compound; symmetry; case; theory; remark; result
wurtzite ZnO; P63mc; Si on Zn's site next to Si on Zn's site; HSE06; "Si_Zn–Si_Zn(+4) may not be converged; at or just beyond a band edge in HSE06"; "(2+/4+) charge transition level above the VBM 2.54 eV; (2+/4+) charge transition level below the CBM -0.01 eV"
glassy N18.18O45.45Si36.36; -; native N interstitial, mean over sites; r2SCAN; "the same calculation in HSE06 failed its lab check in oxides; a learned potential made the glass"; "(0/1+) charge transition level above the VBM 0.55 eV; (1-/0) charge transition level above the VBM 2.23 eV; (2-/1-) charge transition level above the VBM 2.79 eV"
ferroelectric orthorhombic HfO2; -; substitutional Ti on the Hf site neighboring substitutional F on the O site; r2SCAN; -; "(1+/2+) charge transition level above the VBM -0.14 eV; (0/1+) charge transition level above the VBM 2.95 eV; (1-/0) charge transition level above the VBM 4.08 eV"
Ba2C6CaN6O6; R-3; substitutional Er on the Ca site; r2SCAN with HSE06 band edges; 4f levels left out; "(3-/1-) charge transition level above the VBM 5.69 eV; (3-/1-) charge transition level below the CBM 0.34 eV"
glassy Al25Hf12.5O62.5; -; substitutional In on the Al site, mean over sites; r2SCAN; "the same calculation in HSE06 failed its lab check; a learned potential made the glass"; "(0/1+) charge transition level above the VBM 0.20 eV; (1-/0) charge transition level above the VBM 4.17 eV; (2-/1-) charge transition level above the VBM 3.18 eV; (2-/0) charge transition level above the VBM 3.67 eV"
Hf3O8Sr2; C2/m; substitutional Li on the Sr site; HSE06; further charges may be stable; "(1-/1+) charge transition level above the VBM 0.87 eV; (1-/1+) charge transition level below the CBM 5.08 eV"
diamond cubic Si; Fd-3m; interstitial Ag; HSE06; -; "(0/1+) charge transition level above the VBM 1.12 eV; (0/1+) charge transition level below the CBM 0.03 eV"
O3PbZr; Pbam; missing Zr atom; r2SCAN with HSE06 band edges; "further charges may be stable; The perfect crystal gains by a distortion that a defect or a carrier set off in another calculation, so it is probably unstable at 0 K, and these numbers are for the undistorted form"; "(2-/4+) charge transition level above the VBM 0.57 eV; (2-/4+) charge transition level below the CBM 3.29 eV; (4-/2-) charge transition level above the VBM 0.76 eV; (4-/2-) charge transition level below the CBM 3.10 eV"
CaB4S7; Pmn21; Be on B's site, site 4b at 0.25 0.17 0.39; HSE06; further charges may be stable; "(0/1+) charge transition level above the VBM 0.29 eV; (0/1+) charge transition level below the CBM 3.49 eV; (1-/0) charge transition level above the VBM 0.43 eV; (1-/0) charge transition level below the CBM 3.35 eV"
Lu2O6W; P212121; antisite W on the Lu sublattice, site 4a at 0.01 0.1 0.47; HSE06; -; "(2+/3+) charge transition level above the VBM 3.13 eV; (2+/3+) charge transition level below the CBM 1.84 eV; (1+/2+) charge transition level above the VBM 3.55 eV; (1+/2+) charge transition level below the CBM 1.42 eV; (0/1+) charge transition level above the VBM 3.78 eV; (0/1+) charge transition level below the CBM 1.18 eV"
Ac2Cs2Se6Zr; C2/m; substitutional N on the Se site, site 4i at 0.23 0 0.31; DD-RSH-CAM; -; "(1+/2+) charge transition level above the VBM 0.94 eV; (1+/2+) charge transition level below the CBM 2.43 eV; (1-/1+) charge transition level above the VBM 1.19 eV; (1-/1+) charge transition level below the CBM 2.18 eV"
alpha-quartz O2Si; -; interstitial K neighboring substitutional C on the O site; r2SCAN; C_O–K_i(+2) may not be converged; (1+/2+) charge transition level above the VBM 0.69 eV